Q: What does r²SCAN+rVV10 give for C₉H₉NO₃S (P1̄)?
A: The elastic constant (C44) is 11.4 GPa, the elastic constant (C55) is 3.9 GPa, the elastic constant (C66) is 7.5 GPa, the elastic constant (C14) is -1.8 GPa, the elastic constant (C15) is -0.2 GPa and the elastic constant (C16) is 0.6 GPa.

Q: What does r²SCAN give for Ag₂AuSn₄ (C2/m)?
A: The elastic constant (C44) is 20.4 GPa, the elastic constant (C55) is 13.6 GPa, the elastic constant (C66) is 17.2 GPa, the elastic constant (C15) is -6.2 GPa, the elastic constant (C25) is -5.4 GPa and the elastic constant (C35) is -4.3 GPa.

Task: estimate the r²SCAN result for BaIrGe2 (Cmcm).
Answer: elastic constant (C11) 149 GPa, elastic constant (C12) 39.9 GPa, elastic constant (C13) 88.9 GPa, elastic constant (C22) 98.9 GPa, elastic constant (C23) 45.5 GPa and elastic constant (C33) 127 GPa

Task: estimate the r²SCAN result for Al₅RhTi (P4/mmm).
Answer: elastic constant (C11) 234 GPa, elastic constant (C12) 51.2 GPa, elastic constant (C13) 79.7 GPa, elastic constant (C33) 232 GPa, elastic constant (C44) 76.0 GPa and elastic constant (C66) 55.4 GPa

Task: estimate the r²SCAN result for LaIrAl5 (P4/mmm).
Answer: elastic constant (C11) 207 GPa, elastic constant (C12) 38.5 GPa, elastic constant (C13) 43.4 GPa, elastic constant (C33) 201 GPa, elastic constant (C44) 68.8 GPa and elastic constant (C66) 56.6 GPa

Q: What does r²SCAN+rVV10 give for BiInLa₂ (Cmcm)?
A: The elastic constant (C11) is 86.8 GPa, the elastic constant (C12) is 29.2 GPa, the elastic constant (C13) is 46.2 GPa, the elastic constant (C22) is 87.8 GPa, the elastic constant (C23) is 21.7 GPa and the elastic constant (C33) is 85.2 GPa.

Q: What does r²SCAN give for Ba2MgMoO6 (Fm-3m)?
A: The elastic constant (C11) is 218 GPa, the elastic constant (C12) is 92.7 GPa and the elastic constant (C44) is 98.0 GPa.

Q: What does r²SCAN give for Au₂Pd₆Pt (C2/m)?
A: The elastic constant (C11) is 253 GPa, the elastic constant (C12) is 163 GPa, the elastic constant (C13) is 139 GPa, the elastic constant (C22) is 229 GPa, the elastic constant (C23) is 166 GPa and the elastic constant (C33) is 245 GPa.